Ni(111)/YAlO3(100) (orthorhombic perovskite structure); r2SCAN+rVV10 (remark: this method failed a lab check: a work of adhesion's change between two substrates); separation work: 1.50 J/m^2; work of adhesion (capped at twice the metal surface energy): 1.50 J/m^2; wetting angle θ: 113 °
MgNb4VO12 in P1, No. 1; r2SCAN+U; rigidity modulus: 56.7 GPa; E-modulus: 146 GPa; Poisson ratio: 0.29; D_calc: 4.82 g cm⁻³; B: 115 GPa; universal anisotropy: 0.47
LaCuAsO in P4/nmm, No. 129; r2SCAN; real part of the dielectric function at 633 nm: 8.2; imaginary permittivity ε″ at 633 nm: 0.94
Cs2CaH4 in I4/mmm; r2SCAN; Pugh's ratio B/G: 1.56; speed of sound (longitudinal): 3.12 km s⁻¹; transverse elastic wave velocity vt: 1.83 km s⁻¹; Debye sound velocity vD: 2.03 km s⁻¹; TD: 212 K; minimum lattice thermal conductivity κ_min: 0.46 W/m·K